Computed values

r²SCAN gives MgPbC₄N₄S₄ [I4̄] a volume of the unit cell (Z = 2) of 567.8 Å³.

r²SCAN gives CrMnGaC [P3̄m1] a volume of the unit cell (8 atoms) of 90.56 Å³ and a volume per atom of 11.32 Å³.